| formula | space group | system | functional | result |
|---|---|---|---|---|
| Sr2LaPaN4 | P2/m, no. 10 | - | DFT-r2SCAN | r2SCAN gap without the coupling 0.99 eV |
| MnPtHfO6 | P42nm | - | r²SCAN+U and HSE06 | largest longitudinal e 0.58 C/m²; largest longitudinal d 2.0 pC/N; largest shear d 2.5 pC/N; size of hydrostatic d 0.4 pC/N; largest longitudinal g 13.1 mV m/N; largest thickness coupling k2 0.5 % |
| ordered Rb0.5Li0.5CoBr4 | P-1, no. 2 | - | r²SCAN+U+rVV10 | hole mass (at 6° from the normal to the ab plane) 3.2 m_e; hole mass (at 6° from [110]) 5.9 m_e; hole mass (along [1−10]) 8.7 m_e |
| Nb5TcNi2B6 | Amm2, no. 38 | spin-orbit: if heavy | DFT-r2SCAN | phonon-limited resistivity at 300 K along the best direction in r2SCAN, with any correction for spin-orbit coupling 24.33 μΩ cm; ratio of the highest to the lowest resistivity by direction in r2SCAN, with any correction for spin-orbit coupling 1.83; phonon-limited resistivity at 77 K by Ziman's formula in r2SCAN, with any correction for spin-orbit coupling 3.17 μΩ cm; rise of the phonon-limited resistivity with temperature at 300 K 0.424 % per K; Drude lifetime of the electrons at 300 K in r2SCAN, with any correction for spin-orbit coupling 14.4 fs; plasma energy in r2SCAN, with any correction for spin-orbit coupling 3.24 eV |
| CoAu2F8 | C2/m, no. 12 | - | r²SCAN+U+rVV10 | site moments (Co) 2.96 μB; site moments (Au) -0.04 μB |
| K3Cd2PdF9 | P-3m1, no. 164 | - | DFT-r2SCAN | electrons per atom (filled shells, F 2p) 5.8; band centre from the valence band top (filled shells, F 2p) -3.61 eV |
| KVP2S7 | C2 | - | DFT-r2SCAN | field gradient Vzz (K) 1.04 ×10²¹ V/m²; field gradient's asymmetry (K) 0.79; quadrupole coupling size (K) 1.52 MHz; highest NQR line (K) 0.836 MHz; field gradient Vzz (V) -7.77 ×10²¹ V/m²; field gradient's asymmetry (V) 0.20 |
| Cu2CrI6 | R3, no. 146 | - | DFT-HSE06 | computed band gap 0.00 eV |
| LaNi3B | Imma, no. 74 | - | DFT-r2SCAN | electrons per atom (filled shells, B 2p) 2.8; band centre from the Fermi level (filled shells, B 2p) -4.01 eV |
| Sr4AgGa3 | Pmm2, no. 25 | - | DFT-r2SCAN | formation energy -0.40 eV/atom |
| Sr2AgZn | Fm-3m, no. 225 | - | DFT-r2SCAN | electron-phonon coupling constant λ 0.501; electrons' mean free path at 300 K 5.756 nm |
| Sc2InAl3N6 | P-3m1, no. 164 | - | GAM | lowest optical phonon at the zone centre (negative if imaginary) 83.87 cm⁻¹; mean electronic relative permittivity 8.208; long-wavelength refractive index (mean over directions) 2.865 |
| Sc4Rh2PtSn | R-3m, no. 166 | - | DFT-r2SCAN | interband ε2 (0.5 eV) 112; interband ε2 (0.75 eV) 47; interband ε2 (1 eV) 27; interband ε2 (1.25 eV) 16; interband ε2 (1.5 eV) 10; interband ε2 (2 eV) 6.8 |
| Ti3CS3 | P21/m | - | DFT-r2SCAN | field gradient Vzz (C) -0.21 ×10²¹ V/m²; field gradient's asymmetry (C) 0.79 |
| PtAu5 | Cmmm, no. 65 | - | DFT-r2SCAN | mean Bader charge (Pt) -0.10 e; mean Bader charge (Au) 0.02 e |
| PuPtHg | Cmcm, no. 63 | - | DFT-r2SCAN | states at Fermi level with spin-orbit coupling 0.77 per eV per atom |